Computed values

formula	symmetry	system	method	remark	result
Mg₃MnO₄	Pmmm, #47	-	GGA-PBEsol	-	hole effective mass (harmonic mean over directions) 1.782 mₑ; Hill-averaged shear modulus G_H 101.7 GPa; Young's modulus (Voigt–Reuss–Hill average) 252.1 GPa; largest on-site spin moment 4.317 μ_B; MAE (positive for easy axis) 0.003 meV per atom; magnetocrystalline anisotropy energy per unit volume (positive values favor an easy axis) 0.042 MJ/m³
Zn₆S₃Se₂Te	P31m, #157	-	r²SCAN	-	hole effective mass (harmonic mean over directions) 0.357 mₑ
ordered Rb₀.₅K₂.₅P	P3m1, #156	-	r²SCAN	doubtful	hole effective mass (harmonic mean over directions) 1.787 mₑ
SrYAgSe₃	P2₁/m, #11	-	TASK	-	hole effective mass (harmonic mean over directions) 0.753 mₑ
ordered Si₀.₅Ge₀.₅S₂	I-4, #82	(100)-plane biaxial strain: -3%, cell clamped out of plane	MS1	doubtful	hole effective mass (harmonic mean over directions) 1.144 mₑ
ordered MgTe₀.₂Se₀.₈	Immm, #71	-	vdW-DF	-	hole effective mass (harmonic mean over directions) 0.449 mₑ
InBi₃Sb₄O₁₂	P1, #1	-	GGA-PBEsol	doubtful	hole effective mass (harmonic mean over directions) 1.780 mₑ
Ba4AgAuO4F2	C2/m	-	mBJ	-	hole effective mass (harmonic mean over directions) 2.734 mₑ
MgZrO₃	R3c, #161	-	MS-B86bl	doubtful	hole effective mass (harmonic mean over directions) 2.983 mₑ
LiNbO3-type LiTaO₃	-	[0001], [11-20] shear strain component = +3.38%	LAK	doubtful	hole effective mass (harmonic mean over directions) 2.053 mₑ
Lu₂S₂Te	P-3m1, #164	-	SOGGA	-	hole effective mass (harmonic mean over directions) 0.313 mₑ
Li₂CdSTe	P3m1, #156	-	r²SCAN	-	hole effective mass (harmonic mean over directions) 0.380 mₑ
WSnS₄	P-6m2, #187	-	TASK	-	hole effective mass (harmonic mean over directions) 0.711 mₑ
SrCaW₂O₈	I-4, #82	-	AM05	-	hole effective mass (harmonic mean over directions) 2.354 mₑ
PtCl₃I	C2/m, #12	-	TASK	doubtful	hole effective mass (harmonic mean over directions) 4.122 mₑ
Sn4Si3Ge3	Cm	-	HSE	-	hole effective mass (harmonic mean over directions) 0.086 mₑ; mixing energy relative to Sn₂Si₃ and Sn₂Ge₃ in the C2/m structure 8.130 meV per atom